Computed values

When F4H2Pb (Fddd, #70) is calculated with r2SCAN meta-GGA, the fluorine electric field gradient (Vzz) is 10.5 ×10²¹ V/m² and the (Vxx − Vyy)/Vzz at the F site is 0.50.